Simulation summary

| compound | space group | theory | result |
|---|---|---|---|
| CrWF6 | C2/m, #12 | r2SCAN+U | volume of the unit cell (16 atoms) 223.2 Å³ |
| Ta11GaSi24 | C2 | DFT-r2SCAN | unit-cell volume 1040 Å³; number of formula units Z 2; volume per atom 14.44 Å³ |
| CdHg5Te6 | C2 | DFT (LDA) | cell volume 697.0 Å³; number of formula units Z 2 |
| Ni3Sn | P63/mmc | PBEsol+SOC | unit cell volume 99.52 Å³; number of formula units Z 2 |
| MnFeO2 | R-3m, #166 | DFT-r2SCAN | volume of the unit cell (hexagonal axes) 124.0 Å³; number of atoms in the cell 12 |
| C10H18CaCl2N2O4 | P21/c, #14 | r2SCAN+rVV10 | cell volume 688.9 Å³; number of formula units Z 2 |
| Cr2HfGeSe6 | Fdd2, #43 | DFT-r2SCAN | volume of the conventional unit cell 1826 Å³; number of atoms in the cell 80 |
| Ga3PSe3 | C2221, #20 | DFT-r2SCAN | unit cell volume (Z = 4) 659.7 Å³; volume per atom 23.56 Å³ |
| InGaSnO5 | Pnma, #62 | DFT-r2SCAN | unit cell volume 416.3 Å³; number of atoms in the cell 32 |
| dolerophanite (Cu2O(SO4)) | - | DFT-r2SCAN | volume of the unit cell 381.1 Å³; number of formula units Z 4; volume per atom 11.91 Å³ |
| Co2Pd | Fd-3m | DFT-r2SCAN | unit cell volume (24 atoms) 298.1 Å³ |
| Sc3Au | Pm-3n, #223 | r2SCAN+SOC | conventional cell volume 165.7 Å³; number of formula units Z 2 |